Calculated properties

Compound, Symmetry, System, Functional, Remark, Result
zinc-blende ZnTe, -, zinc divacancy (V_Zn–V_Zn), DFT-HSE06, the host may rearrange around v_Zn–v_Zn(0); v_Zn–v_Zn can rearrange into a lower defect, (2−/0) transition level above the valence band 0.57 eV; (2−/0) transition level below the conduction band 1.66 eV
ScVTe2O8, P21/c, Zr on Sc's site, DFT-HSE06, further charges may be stable, (0/+) donor level above the valence band 2.89 eV; (0/+) donor level below the conduction band 1.10 eV
HgGeTeO6, "P312, trigonal", -, DFT-r2SCAN, -, electric field gradient (EFG) Vzz at oxygen nuclei -11.3 ×10²¹ V/m²; asymmetry parameter η of the O EFG tensor 0.69; magnitude of the O quadrupole coupling constant 7.00 MHz; position of the highest-frequency peak in the oxygen NQR spectrum 1.95 MHz
Ag2In2TeS3, "C2, monoclinic", -, r2SCAN+rVV10, -, bulk modulus B0 55 GPa
MgAl2TiO6, "R3, rhombohedral", "uniaxial [0001] strain of -3.6%, laterally clamped", G0W0+BSE, -, binding energy E_bind of the lowest momentum-direct exciton 1.143 eV; excitation energy of the lowest-lying bright excitonic state 5.406 eV; n at 589 nm including e–h interaction 1.951
GeTe2, "I-42d, tetragonal", "(101) surface plane, terminated by half a plane of Te over Te and Ge", r2SCAN+rVV10, -, avg. surface energy γs 0.33 J m-2; directionally averaged mean tensile surface stress f 0.4 N/m
ScBiS3, "R3c, rhombohedral", "biaxial ε∥ = +2%, (0001) plane", r2SCAN+rVV10, doubtful, electron effective mass 0.75 m_0
paramelaconite (Cu4O3), -, -, DFT-r2SCAN, -, ΘCW -107 K
Nb6GaPt, "Pm-3, cubic", -, DFT-PBEsol, -, mean density of states in a window of roughly ±0.2 eV centred on EF 1.481 states/eV per atom
Tl3BSe3, "P2_1/m, monoclinic", -, r2SCAN+SOC, "The undoped crystal's own electrons and holes change the coefficient by 10 μV/K or more up to 10¹⁸ per cm³ at 900 K, and the second set's often at heavier doping and lower temperature too. Those values hang on the gap, and on giving electrons and holes the same relaxation time. r2SCAN usually makes a gap too narrow. HSE06 gives these bands a gap of 1.10 eV", "σ/τ (undoped, 600 K) 0.00085 ×10¹⁸ per Ω m s; σ/τ (undoped, 900 K) 0.031 ×10¹⁸ per Ω m s"
Sc3Ru2RhSn3, "P-62m, hexagonal", -, DFT-r2SCAN, -, absorptive part of the interband relative permittivity at 0.5 eV 71; absorptive part of the interband relative permittivity at 0.75 eV 19; absorptive part of the interband relative permittivity at 1 eV 18; absorptive part of the interband relative permittivity at 1.25 eV 16; absorptive part of the interband relative permittivity at 1.5 eV 14; absorptive part of the interband relative permittivity at 2 eV 19
P-3m1 TiS2 (0001)/F-43m BAs (111)B stack, -, -, r2SCAN+rVV10, -, work of interfacial separation 0.74 J m-2; shortest interfacial contact distance 1.97 Å; dipole-induced potential shift at the interface 1.03 eV
HfZrNb2Se6Te2, Pm, -, PET-OMAD-S (machine-learned potential), doubtful: it includes the strain energy of another functional's geometry, formation energy per atom -0.95 eV per atom
Ca2CuN2, "I4/mmm, tetragonal", -, DFT-r2SCAN, -, atomic volume 15.4 Å3/atom
BaIn8, "I4/mmm, tetragonal", -, DFT-r2SCAN, -, formation energy per atom -0.20 eV per atom
Ti3BeB4C, "Amm2, orthorhombic", -, DFT-r2SCAN, -, atomic volume 8.6 Å3/atom